First-principles data

Sr4NiRh3O12 (Im-3m, cubic); hybrid DFT (HSE06); maximum magnitude of the atomic-sphere moment μ(Ni) 1.74 μ_B; maximum magnitude of the atomic-sphere moment μ(Rh) 0.82 μ_B; maximum magnitude of the atomic-sphere moment μ(O) 0.25 μ_B
BaTa2O6 (Pbam), (010) surface, ending in half a plane of Ba over O, from the bulk band edges; DFT (r2SCAN); surface electron affinity (EA) 2.48 eV
NiCuAl (Cmcm, orthorhombic), +2.4% (010) biaxial strain; DFT-LDA; frequency of the lowest Γ-point optical mode (negative values denote imaginary frequencies) 71.88 cm^-1
NiInCr4S8 (F-43m, cubic); DFT (r2SCAN); net magnetic moment μ 0.00 Bohr magnetons per atom